r²SCAN+rVV10 run on orthorhombic perovskite SrHfO3 [Pnma] finished: volume of the conventional unit cell (Z = 4) = 270.8 Å³
r2SCAN run on monoclinic Zr2RuO6 [P2_1/c] finished: conventional cell volume (Z = 4) = 413.6 Å³
r2SCAN run on hexagonal TiTaPd6 [P6_3/mmc] finished: volume of the unit cell = 240.0 Å³, number of formula units Z = 2, volume per atom = 15.00 Å³
MACE-MPA-0+D3(BJ) (machine-learned potential) run on SrCa2O3 [P-3m1] finished: cell volume (Z = 1) = 88.92 Å³